| compound | space group | case | method | remark | result |
|---|---|---|---|---|---|
| FeGa2 | Pmmm | - | r2SCAN | - | mean density of states in a window of roughly ±0.4 eV centred on E_F 0.363 states/eV per atom; isotropic shear modulus μ (Hill approximation) 63.11 GPa; E_Hill 158.6 GPa; frequency of the highest optical mode at Γ in the computed cell 312.7 1/cm; maximum atom-resolved spin moment 1.966 Bohr magnetons; Poisson's ratio (Voigt–Reuss–Hill average) 0.256 |
| Fe3PdNi12 | P4/mmm | +3% shear, axes [001] and [110] | r2SCAN | - | mean density of states in a window of roughly ±0.4 eV centred on E_F 0.738 states/eV per atom; spin polarization around the Fermi energy -61.60 %; maximum atom-resolved spin moment 3.134 Bohr magnetons |
| Sr3CaFe4O12 | Amm2 | - | PBEsol | - | mean density of states in a window of roughly ±0.4 eV centred on E_F 0.265 states/eV per atom; spin polarization around the Fermi energy -32.76 %; maximum atom-resolved spin moment 2.575 Bohr magnetons |
| Y6Si2SbTe3 | P-1 | neutral point defect Va_{Y} (next to 3 Si and 3 Te), 36-site supercell | r2SCAN+SOC | - | mean density of states in a window of roughly ±0.4 eV centred on E_F 0.234 states/eV per atom |
| Mn6Fe3Co2Ni | Cm | - | HSE06 | - | mean density of states in a window of roughly ±0.4 eV centred on E_F 0.750 states/eV per atom |
| MnFeNi4Si2 | P4/mmm | - | HSE06 | - | mean density of states in a window of roughly ±0.4 eV centred on E_F 0.181 states/eV per atom; spin polarization around the Fermi energy 37.21 %; maximum atom-resolved spin moment 3.846 Bohr magnetons |
| TaNb2W3 | P4/mmm | - | r2SCAN | - | mean density of states in a window of roughly ±0.4 eV centred on E_F 0.704 states/eV per atom |
| MgPt4NiPd3 | Fmm2 | - | PBEsol | - | mean density of states in a window of roughly ±0.4 eV centred on E_F 1.161 states/eV per atom; spin polarization around the Fermi energy -8.91 %; isotropic shear modulus μ (Hill approximation) 80.63 GPa; E_Hill 214.5 GPa; frequency of the highest optical mode at Γ in the computed cell 315.9 1/cm; maximum atom-resolved spin moment 0.363 Bohr magnetons |
| PuNi5 | P6/mmm | point defect Co_{Ni} (6-fold site), substituted fraction x = 1/30 | LDA | doubtful | mean density of states in a window of roughly ±0.4 eV centred on E_F 1.915 states/eV per atom; spin polarization around the Fermi energy 67.92 %; net magnetic moment of the simulation cell (spin only) 17.73 Bohr magnetons; maximum atom-resolved spin moment 4.311 Bohr magnetons |
| ZrTaCo4 | F-43m | neutral Co vacancy, 24-atom cell | r2SCAN | - | mean density of states in a window of roughly ±0.4 eV centred on E_F 1.063 states/eV per atom; spin polarization around the Fermi energy -10.49 %; net magnetic moment of the simulation cell (spin only) 17.09 Bohr magnetons; maximum atom-resolved spin moment 1.519 Bohr magnetons |
| Pd9Cu2Zn | P4/mmm | point defect Cd_{Zn}, substituted fraction x = 1/4 | r2SCAN | - | mean density of states in a window of roughly ±0.4 eV centred on E_F 0.860 states/eV per atom |
| HfTaO4 | P4/nmm | under 15 GPa pressure | revTPSS | doubtful: the average over energy may be far from the value at the Fermi level itself, and can even change the other way | mean density of states in a window of roughly ±0.4 eV centred on E_F 0.635 states/eV per atom |